{"compound": "ZnTe with Cu impurities at 10^16.8 cm⁻³, grown at 600 °C under conditions corresponding to 0.98 on a scale from anion-poor (0) to anion-rich (1)", "method": "VASP (PBEsol with hybrid band edges)", "common logarithm of the number of holes per cubic centimeter": 16.65, "log₁₀ of the concentration of compensating charges in cm⁻³": 12.21, "supersaturation expressed as a chemical potential difference [eV]": -0.681}
{"compound": "4H-SiC:Al ([Al] = 10^17.8 cm⁻³, growth temperature 2100 °C, anion share 1)", "method": "VASP (PBEsol with hybrid band edges)", "common logarithm of the number of holes per cubic centimeter": 15.73, "log₁₀ of the concentration of compensating charges in cm⁻³": 14.7, "log10 of the solid solubility limit in atoms/cm³": 20.24, "supersaturation expressed as a chemical potential difference [eV]": -1.74}
{"compound": "WSe2 with Nb impurities at 10^19.9 cm⁻³, grown at 500 °C under conditions corresponding to 0.6 on a scale from anion-poor (0) to anion-rich (1)", "method": "VASP (PBEsol with hybrid band edges)", "common logarithm of the number of holes per cubic centimeter": 19.13, "acceptor level above the valence band maximum [eV]": 0.139, "supersaturation expressed as a chemical potential difference [eV]": -0.176}
{"compound": "GaAs with Zn impurities at 10^18.7 cm⁻³, grown at 800 °C under conditions corresponding to 0.3 on a scale from anion-poor (0) to anion-rich (1)", "method": "Our DFT code (r²SCAN)", "common logarithm of the number of holes per cubic centimeter": 18.70, "acceptor level above the valence band maximum [eV]": 0.0222, "supersaturation expressed as a chemical potential difference [eV]": -0.769}
{"compound": "CdTe with 50% ZnTe, doped with 10^17.3 cm⁻³ As, grown at 600 °C with anion share 0.1", "method": "Our DFT code (r²SCAN)", "common logarithm of the number of holes per cubic centimeter": 17.24, "acceptor level above the valence band maximum [eV]": 0.0482, "supersaturation expressed as a chemical potential difference [eV]": -0.820}
{"compound": "BP with Be impurities at 10^18.95 cm⁻³, grown at 1100 °C under conditions corresponding to 1 on a scale from anion-poor (0) to anion-rich (1)", "method": "VASP (PBEsol with hybrid band edges)", "common logarithm of the number of holes per cubic centimeter": 18.69, "log₁₀ of the concentration of compensating charges in cm⁻³": 16.88, "supersaturation expressed as a chemical potential difference [eV]": 0.348}
{"compound": "boron-doped silicon grown at 1100 °C with a dopant concentration of 10^18.5 cm⁻³", "method": "VASP (PBEsol)", "common logarithm of the number of holes per cubic centimeter": 18.50, "acceptor level above the valence band maximum [eV]": 0.0263, "log₁₀ of the concentration of compensating charges in cm⁻³": 12.3, "supersaturation expressed as a chemical potential difference [eV]": -0.470}
{"compound": "solid solution of 47 mol% GaAs in InAs, Zn-doped at a level of 10^18.5 cm⁻³, grown under hydrogen (10^−1 bar, 600 °C, anion share 0.6) and thermally annealed at 400 °C", "method": "VASP (PBEsol with hybrid band edges)", "common logarithm of the number of holes per cubic centimeter": 18.50, "acceptor level above the valence band maximum [eV]": 0.0190, "log₁₀ of the concentration of compensating charges in cm⁻³": 15.01, "supersaturation expressed as a chemical potential difference [eV]": -0.372}
{"compound": "solid solution of 10 mol% ZnTe in CdTe, Li-doped at a level of 10^18.9 cm⁻³, grown under hydrogen (10^0 bar, 1000 °C, anion share 1) and thermally annealed at 600 °C", "method": "VASP (PBEsol)", "common logarithm of the number of holes per cubic centimeter": 19.17, "acceptor level above the valence band maximum [eV]": 0.0493, "log₁₀ of the concentration of compensating charges in cm⁻³": 16.94, "log10 of the solid solubility limit in atoms/cm³": 21.39, "supersaturation expressed as a chemical potential difference [eV]": -0.678}
{"compound": "GaSe with Be impurities at 10^17.45 cm⁻³, grown at 750 °C under conditions corresponding to 1 on a scale from anion-poor (0) to anion-rich (1)", "method": "Our DFT code (r²SCAN)", "common logarithm of the number of holes per cubic centimeter": 16.70, "log10 of the solid solubility limit in atoms/cm³": 17.78, "supersaturation expressed as a chemical potential difference [eV]": -0.117}
{"compound": "4H polytype of SiC containing 10^20.5 Al atoms/cm³ and 10^17.2 Sn atoms/cm³ as dopants after growth at 2200 °C in a 10^−1 bar hydrogen ambient with anion share 1", "method": "VASP (PBEsol with hybrid band edges)", "remark": "hydrogen from H2 or its compound with the anion, whichever gives it the lower chemical potential", "common logarithm of the number of holes per cubic centimeter": 18.20, "supersaturation expressed as a chemical potential difference [eV]": 0.116}
{"compound": "GaAs, doped with 10^18 cm⁻³ Be, grown at 600 °C with anion share 0.7", "method": "VASP (PBEsol with hybrid band edges)", "common logarithm of the number of holes per cubic centimeter": 17.96, "log₁₀ of the concentration of compensating charges in cm⁻³": 14.36, "log10 of the solid solubility limit in atoms/cm³": 19.83, "supersaturation expressed as a chemical potential difference [eV]": -0.647}
{"compound": "Ge, doped with 10^20.47 cm⁻³ Ga, grown at 900 °C", "method": "Our DFT code (r²SCAN)", "common logarithm of the number of holes per cubic centimeter": 20.47}
{"compound": "solid solution of 15 mol% AlP in InP, Mg-doped at a level of 10^18.3 cm⁻³, grown under hydrogen (10^−1 bar, 720 °C, anion share 0.75) and thermally annealed at 550 °C", "method": "Our DFT code (r²SCAN)", "common logarithm of the number of holes per cubic centimeter": 18.18, "acceptor level above the valence band maximum [eV]": 0.0417, "supersaturation expressed as a chemical potential difference [eV]": -0.185}
{"compound": "boron-doped silicon grown at 1200 °C with a dopant concentration of 10^17.1 cm⁻³", "method": "VASP (PBEsol with hybrid band edges)", "common logarithm of the number of holes per cubic centimeter": 17.08, "acceptor level above the valence band maximum [eV]": 0.0274, "supersaturation expressed as a chemical potential difference [eV]": -1.05}
{"compound": "CuI–CuBr alloy (10% CuBr) doped with S to 10^15 cm⁻³ and grown at 180 °C at anion share 1", "method": "VASP (PBEsol with hybrid band edges)", "common logarithm of the number of holes per cubic centimeter": 18.80, "acceptor level above the valence band maximum [eV]": 0.354, "log₁₀ of the concentration of compensating charges in cm⁻³": 16.06, "log10 of the solid solubility limit in atoms/cm³": 17.51, "supersaturation expressed as a chemical potential difference [eV]": -0.118}
{"compound": "solid solution of 45 mol% InP in GaP, Be-doped at a level of 10^18.27 cm⁻³, grown under hydrogen (10^−1 bar, 1000 °C, anion share 0.55) and thermally annealed at 475 °C", "method": "HSE (33% exact exchange) defect energies in mass action", "common logarithm of the number of holes per cubic centimeter": 18.17, "log₁₀ of the concentration of compensating charges in cm⁻³": 14.66}
{"compound": "diamond (C), doped with 10^19 cm⁻³ B and 10^18.5 cm⁻³ N, grown at 1700 °C", "method": "VASP (PBEsol with hybrid band edges)", "common logarithm of the number of holes per cubic centimeter": 16.02, "log10 of the solid solubility limit in atoms/cm³": 16.65, "supersaturation expressed as a chemical potential difference [eV]": 0.364}
{"compound": "GaAs–GaP alloy (10% GaP) doped with Zn to 10^16.2 cm⁻³ and grown at 800 °C at anion share 0.5", "method": "VASP (PBEsol with hybrid band edges)", "common logarithm of the number of holes per cubic centimeter": 16.19, "log₁₀ of the concentration of compensating charges in cm⁻³": 13.71, "log10 of the solid solubility limit in atoms/cm³": 19.92, "supersaturation expressed as a chemical potential difference [eV]": -1.41}
{"compound": "AlSb with Mg impurities at 10^19.3 cm⁻³, grown at 900 °C under conditions corresponding to 1 on a scale from anion-poor (0) to anion-rich (1)", "method": "VASP (PBEsol with hybrid band edges)", "common logarithm of the number of holes per cubic centimeter": 19.23, "log10 of the solid solubility limit in atoms/cm³": 19.51, "supersaturation expressed as a chemical potential difference [eV]": -0.0654}
{"compound": "4H-SiC:Ga ([Ga] = 10^17.4 cm⁻³, growth temperature 1600 °C, anion share 1)", "method": "VASP (PBEsol with hybrid band edges)", "common logarithm of the number of holes per cubic centimeter": 14.67, "log₁₀ of the concentration of compensating charges in cm⁻³": 12.61, "supersaturation expressed as a chemical potential difference [eV]": -0.589}
{"compound": "AlSb with 40% AlAs, doped with 10^19 cm⁻³ Be, grown at 800 °C with anion share 0.5", "method": "HSE (33% exact exchange) defect energies in mass action", "common logarithm of the number of holes per cubic centimeter": 19.00, "log10 of the solid solubility limit in atoms/cm³": 18.88, "supersaturation expressed as a chemical potential difference [eV]": 0.0513}
{"compound": "CuInSe2:Zn (N_Zn = 10^17.2 cm⁻³, T_growth = 600 °C, anion share = 1, Cu share = 1)", "method": "VASP (PBEsol with hybrid band edges)", "common logarithm of the number of holes per cubic centimeter": 17.22, "acceptor level above the valence band maximum [eV]": 0.0546, "supersaturation expressed as a chemical potential difference [eV]": -0.783}
{"compound": "crystal of SnS with sodium doping of 10^18.1 per cm³, thermally annealed at 350 °C following 500 °C growth at anion share 1 under hydrogen at 10^−4 bar", "method": "VASP (PBEsol with hybrid band edges)", "remark": "hydrogen from H2 or its compound with the anion, whichever gives it the lower chemical potential", "common logarithm of the number of holes per cubic centimeter": 19.30, "log₁₀ of the concentration of compensating charges in cm⁻³": 12.36, "log10 of the solid solubility limit in atoms/cm³": 20.23, "supersaturation expressed as a chemical potential difference [eV]": -0.518}